When MgCr(CO3)2 (P-1) is calculated with r2SCAN+U+rVV10, the unit-cell volume (20 atoms) is 242.6 Å³. When tetragonal Zn4SSeTe2 (P-42m) is calculated with DFT-r2SCAN, the unit cell volume is 197.6 Å³ and the number of formula units Z is 1.